LiMn(CO3)2 (P-1) / r2SCAN+U / constant-volume heat capacity (Cv, 50 K) 14 J/(mol K) / constant-volume heat capacity (Cv, 100 K) 57 J/(mol K) / constant-volume heat capacity (Cv, 200 K) 117 J/(mol K) / constant-volume heat capacity (Cv, 298 K) 152 J/(mol K) / constant-volume heat capacity (Cv, 600 K) 205 J/(mol K) / constant-volume heat capacity (Cv, 1000 K) 230 J/(mol K)
tetragonal Al₂CuTi (P4/mmm, No. 123) / PBEsol+DMFT / Sommerfeld coefficient 6.736 mJ/(mol K²)
amorphous Si86Mg14 oxynitride with 25% N / r2SCAN+rVV10 (remark: a learned potential made the glass) / phonon entropy Sph (T = 300 K) 1.55 k_B per atom / zero-point energy per atom 103 meV per atom
tetragonal La₄Ni₃O₁₀ (I4/mmm, No. 139) / r2SCAN / hull distance 10 meV per atom / cohesive energy 6.10 eV atom⁻¹ / Fermi-level density of states 0.09 per eV per atom / γ_band 3.7 mJ/(mol K²) / crystal density 7.23 g cm⁻³ [observed: La4Ni3O10 (Fmmm): density 7.16 g/cm³ (powder, 298 K, from literature cell parameters, X-ray density)]
tetragonal Fe₃IrSi₄Y₄ (P4̄m2, No. 115) / r2SCAN / hull distance 69 meV per atom / cohesive energy 5.36 eV atom⁻¹ / Fermi-level density of states 0.57 per eV per atom / γ_band 16.2 mJ/(mol K²) / crystal density 6.26 g cm⁻³ / formation energy per atom including spin-orbit coupling -0.666 eV atom⁻¹
tetragonal AgCuGa₄ (P4/mmm, No. 123) / r2SCAN / hull distance 35 meV per atom / cohesive energy 3.04 eV atom⁻¹ / Fermi-level density of states 0.27 per eV per atom / γ_band 3.90 mJ/(mol K²) / crystal density 7.13 g cm⁻³
monoclinic CS₃Tl₂ (C2/c, No. 15) / a learned potential, harmonic, at constant volume, without any electrons' part, on a structure that the potential relaxed and DFT didn't / harmonic heat capacity at 298 K by a learned potential 126.6 J/(mol K) [observed: CS3Tl2 (phase not stated): heat capacity 136.5 J/(mol K) (298 K)]
Au2TiAl (Fm-3m) / PBEsol+DMFT / Sommerfeld coefficient 5.792 mJ/(mol K²)
hexagonal B₂CaRu₃ (P6/mmm, No. 191) / PBEsol+DMFT / Sommerfeld coefficient 19.926 mJ/(mol K²)
orthorhombic GaRh₃Zn₂ (Cmmm, No. 65) / r2SCAN / hull distance 1 meV per atom / cohesive energy 4.29 eV atom⁻¹ / Fermi-level density of states 0.32 per eV per atom / γ_band 4.56 mJ/(mol K²) / crystal density 10.57 g cm⁻³
tetragonal GaNiPt₆ (P4/mmm, No. 123) / r2SCAN / hull distance 39 meV per atom / cohesive energy 5.45 eV atom⁻¹ / Fermi-level density of states 0.93 per eV per atom / γ_band 17.52 mJ/(mol K²) / crystal density 18.37 g cm⁻³ / formation energy per atom including spin-orbit coupling -0.229 eV atom⁻¹
orthorhombic CuO₃Sr₂ (Immm, No. 71), -1% uniaxial strain along [001] / PBEsol+DMFT (remark: doubtful: the run may have ended in a false, metastable or unconverged electronic or spin state) / Sommerfeld coefficient 2.604 mJ/(mol K²)